Calculated properties

1. Au2CaO4 (#88), N on the O site: r²SCAN with HSE06 band edges zero-phonon line for hole capture in charge state -1 2.56 eV, Franck-Condon shift dFC for capture of a hole by a center of charge -1 0.35 eV, average vibrational quantum for hole capture by a center of charge -1 51 meV, lower bound to the Huang-Rhys S factor for hole capture at a centre in charge state -1 6.9, classical nonradiative hole-trapping barrier (defect charge -1 before capture) 3.51 eV, PL peak position for radiative hole capture by the -1 charge state 2.21 eV